Mn2InCr3Se8 [R-3m], (10-10) surface, ending in half a plane of Cr2Se4 over Se / r²SCAN / calculated gap at face 0.19 eV
inverse spinel MgIn2O4 [No. 91], (210) facet, top layer a half-occupied layer of Mg2O4, then MgIn3O4 / r²SCAN / calculated gap at face 1.45 eV
AgBi3O6 [No. 10], (100) facet, top layer a half-occupied layer of O, then Bi / r²SCAN / calculated gap at face 0.79 eV
TiAuIn [No. 216], (110) facet, top layer TiAuIn, then TiAuIn / r²SCAN / calculated gap at face 0.00 eV
LaCuMgSe3 [P21/m], (001) surface, ending in Se over MgSe / r²SCAN / calculated gap at face 1.00 eV
monazite-type LaCrO4, (011) facet, top layer O, then O and LaCr / r2SCAN+U / calculated gap at face 0.33 eV
hexagonal La(OH)3 [P63/m], (10-10) surface, ending in O over 2 H / r²SCAN / calculated gap at face 4.28 eV
GaAl7O12 [No. 148], (01-12) facet, top layer a half-occupied layer of O, then 4 O and GaAl3 / r²SCAN / calculated gap at face 2.96 eV
K3DyAs2S8 [C2/c], (11-1) surface, ending in half a plane of K over half a plane of K, half a plane of K and S / r2SCAN+rVV10 (remark: 4f levels left out) / calculated gap at face 2.01 eV
C4H8K2N4NiO10 [No. 14], (001) facet, top layer H (out of H2ON), then HO, a half-occupied layer of O, a half-occupied layer of O, N, K, HON (out of H2ON) and C / r2SCAN+U+rVV10 / calculated gap at face 1.65 eV
Mg6Se5S [No. 12], (111) facet, top layer Mg2Se2, then Mg2SeS / r²SCAN / calculated gap at face 2.58 eV
SiS2 [No. 14], (100) facet, top layer S, then S and Si / r2SCAN+rVV10 / calculated gap at face 3.36 eV